DFT results

Crystal, Symmetry, Method, Remark, Result
Ca1 Cu1 Si1, I4_1md, r²SCAN, -, unit cell volume 237.0 Å³; number of atoms in the cell 12
fluorite-type CoSi2, Fm-3m, r²SCAN, -, unit cell volume 150.1 Å³; number of atoms in the cell 12; volume per atom 12.51 Å³
Cd1 Mn1 Te2, I-42d, DFT-LDA, not the ground state, unit cell volume (Z = 4) 503.4 Å³; volume per atom 31.46 Å³
CdHgMg5S7, R3m, PET-OMAD-S+D3(BJ) (machine-learned potential), -, "unit cell volume (hexagonal axes, Z = 3) 947.1 Å³"
Au2 Cu2 In1, C2/m, SevenNet-l3i5 (machine-learned potential), -, unit cell volume (10 atoms) 164.8 Å³
C5 Cr6, C2/m, SevenNet-l3i5 (machine-learned potential), -, unit cell volume (22 atoms) 204.3 Å³
La1 Ni3 Pt2, Cmmm, r²SCAN, -, unit cell volume 190.2 Å³; number of formula units Z 2
Sc1 Zn2, P6/mmm, HSEsol, -, unit cell volume (3 atoms) 50.93 Å³
Bi1 F6 Na1 Rb2, P4/mmm, AM05, -, unit cell volume 198.8 Å³; number of formula units Z 1
Cr3 Fe5 Mg1 Ni3 O16, Cm, r²SCAN, -, unit cell volume (56 atoms) 569.5 Å³
Ge1 Pd1 Rh1 Zn1, P4mm, GGA-PBEsol, -, unit cell volume (4 atoms) 55.72 Å³; volume per atom 13.93 Å³
Pb3 S8 Sn2 Yb1, P1, r2SCAN+rVV10, -, unit cell volume 361.9 Å³; number of formula units Z 1
4H-Ag, P6_3/mmc, r2SCAN+D3(BJ), -, unit cell volume 67.56 Å³; number of atoms in the cell 4
ThCu2GeSi, I4mm, r²SCAN, -, unit cell volume (10 atoms) 170.2 Å³
Ge1 Pt1 Se1, P2_13, r2SCAN+rVV10, -, unit cell volume (Z = 4) 220.2 Å³; volume per atom 18.35 Å³
Cs1 In4 Sb5, Pm, r2SCAN+rVV10, -, unit cell volume 754.6 Å³; number of atoms in the cell 20